DFT results

r2SCAN+rVV10 with HSE06 band edges run on cubic BaMoO3(111) on top of rhombohedral Bi2Se3(0001) (remark: this method failed a lab check: a barrier's change between two metals on one substrate) finished: hole Schottky barrier = 0.980 eV
r²SCAN run on In3Ga4Sn4 (Amm2, no. 38) finished: Ga 4p PDOS per atom integrated over occupied states = 1.9, DOS-weighted average of E − E_F over occupied Ga 4p states = -4.06 eV, Sn 5s PDOS per atom integrated over occupied states = 1.6, DOS-weighted average of E − E_F over occupied Sn 5s states = -6.52 eV, Sn 5p PDOS per atom integrated over occupied states = 2.3, DOS-weighted average of E − E_F over occupied Sn 5p states = -3.22 eV
HSE run on Mg2MnWO6 (P2_1/c, no. 14), spins alternating (001) planes finished: net magnetic moment μ = 0.00 μ_B/atom
r2SCAN+U run on Zn2Ni2O3(O2) (P6_3/mmc, no. 194) finished: net magnetic moment μ = 0.00 μ_B/atom
GGA-PBEsol run on ordered Sc3Al0.5Ga0.5Si2 (C2/m, no. 12), +1.6% biaxial strain in the (001) plane finished: V/N = 18.7 Å3/atom
HSE run on Cs2BaZn2S4 (C2/m, no. 12) finished: calculated smallest valence-to-conduction band gap at the same k-point = 3.296 eV
r2SCAN+rVV10 run on K2Ce2MnSe6 (C2/m, no. 12) finished: E above hull = 82 meV per atom, E_coh per atom = 4.33 eV atom⁻¹, theoretical density = 4.40 g/cm³
r²SCAN run on Hf3Zr3RhBi2 (P-62m, no. 189) finished: ρ × λ (worst axis) = 54.9 ×10⁻¹⁶ Ω m²